Calculated properties

Calculations on the (310) surface plane of tetragonal PrRe4B4 (praseodymium rhenium boride) (space group P4_2/n) with DFT-r2SCAN yield a work function of 4.18 eV.